DFT results

Br$_{4}$OPaRb in C2/m
functional: r2SCAN+rVV10
energy of formation: -2.22 eV per atom

CaAu2In5 in Immm
functional: r2SCAN
states at Fermi level with spin-orbit coupling: 0.31 per eV per atom

Hf$_{2}$N$_{2}$Se in P6$_{3}$/mmc
functional: HSE06
mean electron mass: 0.40 electron masses

AuLiIn2O4 in P-6m2, at 4 GPa
functional: PBEsol
volume: 13.6 Å³ per atom

Mg$_{2}$Tl in P-62m
functional: r2SCAN
mean Bader basin volume (Mg): 8.9 Å³
mean Bader basin volume (Tl): 51.3 Å³

IrNb$_{2}$O$_{8}$Ru in Imm2, ε$_{biax}$ = +1.5% in the (001) plane
functional: PBEsol+DMFT
largest lasting moment of a d shell in the paramagnet: 0.807 μB
largest instantaneous moment of a d shell: 1.436 μB

AsC$_{3}$Hf$_{2}$Nb$_{2}$ in P6$_{3}$/mmc
functional: PBEsol
calculated band gap: 0.00 eV

Hf2Rh3In2 in R-3m
functional: r2SCAN
states at the Fermi level: 0.26 per eV per atom

AuBSe2 in Pna21, (120) surface
functional: r2SCAN
surface energy: 0.14 J/m²

magnesium monoxide in R-3m
functional: r2SCAN
energy above hull: 66 meV/atom
cohesive energy: 5.18 eV/atom
density: 3.57 g/cm³
expt.: MgO (Fm-3m): cohesive energy 238.9 kcal/mol (enthalpy of atomisation at 298 K), density 3.58 g/cm³ (Irtran 5)

IrCo5Ag2 in Amm2, +0.5% uniaxial strain along [001]
functional: r2SCAN
net moment: 1.35 μB per atom

AlCa$_{6}$Si$_{2}$ in Immm
functional: r2SCAN
calculated band gap: 0.00 eV

NaBiB2O5 in C2
functional: HSE06
calculated least direct gap: 5.48 eV
calculated band gap with spin-orbit coupling: 4.90 eV
calculated least direct gap with spin-orbit coupling: 4.93 eV

CaCuSe$_{3}$Y in Cmcm
functional: r2SCAN
electronic permittivity: 7.07
ionic permittivity: 9.50
refractive index: 2.66
birefringence: 0.145
reflectance below the gap: 0.205
electronic polarisability: 22.3 Å³ per formula unit

La$_{2}$PtSe in R-3m
functional: r2SCAN+rVV10
remark: metallic, and in good metals electrons carry most of the heat
electronic thermal conductivity by Wiedemann Franz at 300 K (r2SCAN): 12 W/(m K)
bulk over shear modulus: 2.76
longitudinal sound speed: 3.62 km/s
transverse sound speed: 1.79 km/s
mean sound speed: 2.01 km/s
Debye temperature: 196 K
minimum lattice thermal conductivity: 0.43 W/(m K)

InSbSn in Cm
functional: r2SCAN+rVV10
interband ε2 (0.5 eV): 109
interband ε2 (0.75 eV): 78
interband ε2 (1 eV): 69
interband ε2 (1.25 eV): 61
interband ε2 (1.5 eV): 47
interband ε2 (2 eV): 31

Ir$_{4}$Sr$_{3}$Zn$_{2}$ in C2/m, iridium-193 Mössbauer spectra
functional: r2SCAN
mean isomer shift against Ir metal: 1.48 mm/s

BaSnOTe in Pnma
functional: r2SCAN+rVV10
electrons per atom (filled shells, Ba 5p): 5.9
band centre from the valence band top (filled shells, Ba 5p): -12.67 eV
electrons per atom (filled shells, Sn 5s): 1.7
band centre from the valence band top (filled shells, Sn 5s): -5.72 eV
electrons per atom (filled shells, Sn 5p): 1.7
band centre from the valence band top (filled shells, Sn 5p): -3.19 eV

Ir$_{3}$Ni$_{2}$Th in P6/mmm
functional: r2SCAN
root-mean-square Fermi velocity: 4.21 10⁵ m/s
plasma frequency along a: 4.29 eV
plasma frequency along b: 4.29 eV
plasma frequency along c: 4.44 eV

InAu2SnBi in C2/m
functional: r2SCAN
density of states within about 0.2 eV of the Fermi level: 0.396 states/eV per atom

Hf2TaNb5 in I4/mmm
functional: r2SCAN
interband ε2 (0.5 eV): 81
interband ε2 (0.75 eV): 40
interband ε2 (1 eV): 36
interband ε2 (1.25 eV): 27
interband ε2 (1.5 eV): 22
interband ε2 (2 eV): 11

LiMgPtSb in F-43m
functional: r2SCAN
unscreened plasma energy of free electrons: 2.50 eV
sunlight absorbed by an opaque piece: 55 %
daylight through a 10 nm film: 27 %
mean interband ε2 from 800 to 2500 nm: 14

MnPt$_{4}$Zn$_{3}$ in I4/mmm, (101) surface plane, outermost layer a half layer of Zn, subsurface Pt, Zn, Pt and Mn
functional: r2SCAN
tensile surface stress averaged over directions: 1.8 N/m

SrRhCu2 in Pmmn
functional: r2SCAN
mean interband ε2 from 800 to 2500 nm: 27

film of tetragonal RbAlF$_{4}$(001) on hexagonal Li$_{3}$P(0001)
functional: r2SCAN+rVV10 with HSE06 band edges
valence offset (film less substrate): -6.64 eV
conduction offset (film less substrate): 1.73 eV

Co$_{3}$GeSe$_{5}$ in P2/m
functional: r2SCAN
states at the Fermi level: 0.26 per eV per atom

O$_{8}$SnTi$_{3}$ in Immm
functional: rigid-ion Morse (force field)
highest zone-centre vibration of the computed cell: 896.0 cm⁻¹

AlCrS$_{3}$ in Cmc2$_{1}$, at a temperature of 300 K
functional: r2SCAN+rVV10
frequency below which heat is carried (50%): 70 cm-1
frequency below which heat is carried (90%): 164 cm-1

CdLi$_{4}$ in C2/m
functional: r2SCAN
absorption of a small sphere in water (400 to 700 nm): 48 μm²/μm³
absorption of a small sphere in water (700 to 1350 nm): 1.9 μm²/μm³

ordered Cs$_{0.75}$K$_{0.25}$I in Cmmm
functional: r2SCAN+rVV10
mean Bader charge (Cs): 0.81 e
mean Bader charge (K): 0.85 e
mean Bader charge (I): -0.82 e

CuSnY$_{2}$ in Amm2
functional: r2SCAN
elastic constant (C11): 113 GPa
elastic constant (C12): 56.1 GPa
elastic constant (C13): 45.4 GPa
elastic constant (C22): 103 GPa
elastic constant (C23): 40.9 GPa
elastic constant (C33): 134 GPa

Al$_{2}$AsCuSe$_{2}$ in I-4m2, temperature: 300, grain: 1
functional: Boltzmann equation in r2SCAN
mean lattice thermal conductivity at 300 K by the Boltzmann equation in r2SCAN: 8.20 W/(m K)
lattice thermal conductivity in its worst direction at 300 K by the Boltzmann equation in r2SCAN: 4.58 W/(m K)
ratio of the best direction's lattice thermal conductivity to the worst's at 300 K by the Boltzmann equation in r2SCAN: 2.19
mean width of the phonons, as a share of their frequency, at 300 K by the Boltzmann equation in r2SCAN: 1.39 %
share of the lattice thermal conductivity that is tunnelling between modes at 300 K by the Boltzmann equation in r2SCAN: 1.06 %
mean lattice thermal conductivity in grains of 1 nm at 300 K by the Boltzmann equation in r2SCAN: 0.523 W/(m K)